Simulation summary

hybrid DFT (HSE06) predicts that GaCuSr (P6_3/mmc, hexagonal) has a unit cell volume of 148.0 Å³ and a number of formula units Z of 2.
r²SCAN+D3(BJ)-ATM gives zinc silicon nitride (P-6m2, hexagonal) a volume of the conventional unit cell (Z = 1) of 45.67 Å³.
DFT (PBEsol) predicts that L10 PdAu (P4/mmm) has a volume of the conventional unit cell of 31.39 Å³ and a number of atoms in the cell of 2.
rev-vdW-DF2 predicts that P4Se4 (I-42m, tetragonal) has a unit cell volume (16 atoms) of 394.2 Å³.
DFT (PBE) predicts that Al3InPAs2Sb (Pmm2) has a unit cell volume of 206.2 Å³ and a number of atoms in the cell of 8.
DFT (r2SCAN) gives AlPt3Ca3 (Cmcm, orthorhombic) a volume of the unit cell (Z = 4) of 613.5 Å³.
DFT (PBE) gives RhMn3N (Pm-3m, cubic) (remark: doubtful) a volume of the conventional unit cell of 53.29 Å³ and a number of formula units Z of 1.
r²SCAN+rVV10 gives ZrCuCsTe3 (P2/m, monoclinic) a unit cell volume (12 atoms) of 396.1 Å³.